Calculated properties

With r²SCAN, we obtain for La2CuSbS5 (space group Cmc21) a DOS effective mass m_d* of the conduction band of 1.2 m₀, a conduction band effective density of states N_c at 300 K of 3.4e+19 cm^-3, an energy offset of the second conduction band from the first of 0.32 eV, an effective mass of holes of 1.1 m₀, a valence band DOS mass of 2.2 m₀ and a hole effective density of states (Nv) at 300 K of 8.2e+19 cm^-3.

Calculations on I4/mmm Y2BiO2(001) on I-4 Cu2ZnSnSe4(100) with r2SCAN+rVV10 (remark: this method failed a lab check: work of separation) yield an ideal work of separation (W_sep) of 2.32 J m-2.

With HSE, we obtain for Si11C13 (space group P63cm) a cell volume per atom of 9.9 Å3/atom.

With r²SCAN, we obtain for Ho3InN (space group Pm-3m) an average interband contribution to Im(ε) in the 800–2500 nm range of 3.4.

Calculations on a neutral phosphorus vacancy defect in HfCu2P2 (space group P-3m1) (phosphorus-rich environment) with r²SCAN yield an unrelaxed formation energy E_f of 3.25 eV and a change in net magnetic moment of 0.0 μB.

With r2SCAN with HSE06 band edges, we obtain for substitutional nitrogen on the oxygen site in Ba2Sc2(B2O5)(BO3)2 (space group C2/c) (atomic position 4e: 0, 0.58, 0.25) a number of unpaired electrons (q = +1) of 0.00, a number of unpaired electrons (q = 0) of 1 and a number of unpaired electrons (q = -1) of 0.00.

With SOGGA, we obtain for La2Zn5Sn3 (space group P-4m2) a ΔE_f of -0.33 eV atom⁻¹.

Calculations on HfZn (space group Cmcm) with r²SCAN yield a Zn quadrupolar coupling constant C_Q (absolute value) of 19.9 MHz and a maximum zinc nuclear quadrupole resonance (NQR) frequency of 5.96 MHz.